Calculated properties

When MoVSi (Ima2, no. 46) is calculated with PET-MAD-S 1.6 (machine-learned potential), the E_f is -0.44 eV per atom.

When LaKGeS4 (P21, no. 4) is calculated with r²SCAN and r²SCAN+rVV10 (remark: signs depend on the cell's orientation), the r22 is -2.08 pm/V, the r12 is 1.60 pm/V, the r32 is 1.32 pm/V, the r61 is 0.68 pm/V, the r52 is -0.61 pm/V and the r43 is 0.39 pm/V.

We ran r²SCAN on RhCdRbCl6 (P312, no. 149) and found that its Eg (r2SCAN, no SOC) is 2.29 eV.

We ran HSE on Cl at the Se position in AgRbSe4 (P212121, no. 19) (Wyckoff position 4a (0.19, 0.86, 0.1)) and found that its E(+/0) - E_VBM is 0.53 eV, its E_CBM - E(+/0) is 1.41 eV, its E(0/-) - E_VBM is 0.92 eV and its E_CBM - E(0/-) is 1.02 eV.